Computed values

1. tetragonal MgIn2GeP4 in No. 82, bands: hse06, direction: fastest, kelvin: 300, field: 100, length: 50: ensemble Monte Carlo (on r2SCAN's valleys corrected by HSE06) electron peak velocity v_peak 1.47 10⁷ cm/s, E-field to attain 90% of max. electron velocity 19 kV/cm, (v_peak − vd(2E_peak))/v_peak for electrons 18 %, electron vd (100 kV/cm) 0.98 10⁷ cm/s, mean electron energy ⟨E⟩ (F = 100 kV/cm) 0.438 eV, average electron transit velocity for the first 50 nm traveled in a 100 kV/cm field 2.21 10⁷ cm/s